{"formula": "FeTaO4 (iron tantalum oxide)", "sg": "I41md, no. 109", "xc": "r2SCANh", "volume of the unit cell (Z = 4) [Å³]": 264.5}
{"formula": "CaAg2Se2 (calcium silver selenide)", "sg": "P-3m1, no. 164", "xc": "revTPSS", "volume of the unit cell (Z = 1) [Å³]": 114.2}
{"formula": "Cu4ZrTe4", "sg": "I-42m", "xc": "r2SCAN meta-GGA", "volume of the unit cell (18 atoms) [Å³]": 447.1, "volume per atom [Å³]": 24.84}
{"formula": "intermetallic IrNi3", "sg": "Imm2, no. 44", "xc": "SevenNet-0 (machine-learned potential)", "volume of the unit cell (Z = 2) [Å³]": 95.26}
{"formula": "ordered BeTe0.5Se0.5", "sg": "I-42d, no. 122", "xc": "r2SCAN+rVV10", "volume of the unit cell [Å³]": 315.4, "number of atoms in the cell": 16}
{"formula": "Y4As3 (yttrium arsenide)", "sg": "R-3m, no. 166", "xc": "r2SCAN meta-GGA", "volume of the unit cell (hexagonal axes, Z = 3) [Å³]": 564.1}
{"formula": "Nb3Cr", "sg": "C2/m", "xc": "DFT (PBEsol)", "volume of the unit cell (Z = 2) [Å³]": 127.7}
{"formula": "intermetallic TiMo2Ru", "sg": "Immm, no. 71", "xc": "r2SCAN meta-GGA", "volume of the unit cell [Å³]": 120.6, "number of atoms in the cell": 8}